DFT results

optB88-vdW run on TaRuNiCu (No. 119) finished: conventional cell volume = 109.4 Å³, number of formula units Z = 2, volume per atom = 13.67 Å³
MACE-MPA-0 (machine-learned potential) run on HfZr4O10 (R-3m) finished: unit cell volume (hexagonal axes, 45 atoms) = 509.7 Å³
MACE-MPA-0 (machine-learned potential) run on SrLaZnNbO6 (No. 1) finished: unit cell volume (10 atoms) = 133.1 Å³, volume per atom = 13.31 Å³
GFN1-xTB (tight binding) run on GaAl2PAs2 (I-4m2) finished: cell volume V (Z = 2) = 266.1 Å³, volume per atom = 22.18 Å³